zinc-blende CdTe [F-43m], +1.5% biaxial strain in the (001) plane by GLLB-SC → calculated bandgap 1.31 eV [experiment: unstrained CdTe (zinc blende, F-43m): band gap = 1.5 eV]
MgOs₂Si₂ [I4/mmm] by DFT (r2SCAN) → mass density 9.64 g/cm3, energy above the convex hull of competing phases 56 meV atom⁻¹, cohesion energy 5.78 eV/atom, electronic DOS g(E_F) 0.27 per eV per atom
hexagonal rhodium monoboride by PBEsol, quasi-harmonic to first order → PBEsol coefficient of linear thermal expansion (CLTE) at 300 K, averaged over the three axes 7.5 ppm/K, average linear thermal expansion coefficient from 300 to 1000 K calculated with PBEsol 8.8 ppm/K, thermodynamic Gruneisen parameter γ_th from PBEsol at T = 300 K 1.99, (∂P/∂T)_V at 300 K from PBEsol 6.54 MPa/K
PbBr₂Cl₂ [C2/m] by hybrid DFT (HSE06) → calculated minimum vertical gap between the valence and conduction bands 3.09 eV
Zn₃In₂ [R3̄m] by DFT-PBEsol → bulk modulus B 51 GPa
W2O3(BO3)2 [Pc] by DFT (r2SCAN) → mean atomic volume 14.8 A^3/atom
Cs₂SnSb₂ [Ibam] by hybrid DFT (HSE06) → calculated bandgap 1.21 eV
K3Co4F13 [I4/mmm] by DFT (r2SCAN) → mass density 3.94 g/cm3, energy above the convex hull of competing phases 46 meV atom⁻¹, cohesion energy 4.12 eV/atom
CsVWO₆ [Imma] by DFT (r2SCAN) → bulk modulus B 140 GPa
caustic soda (NaOH) [Pbcm] by HSE06, of the electrons alone, at long wavelengths → birefringence δ 0.010, index of refraction 1.497 [experiment: NaOH (orthorhombic, Cmcm): refractive index = 1.47 (at 589 nm, middle principal value)]
FeIrGeAs [P21/m] by DFT (r2SCAN) → mass density 11.06 g/cm3, energy above the convex hull of competing phases 158 meV atom⁻¹, cohesion energy 4.81 eV/atom, electronic DOS g(E_F) 0.41 per eV per atom
PtPdSiGe [Pc], 2/2 superlattice by DFT-PBE → mean atomic volume 16.0 A^3/atom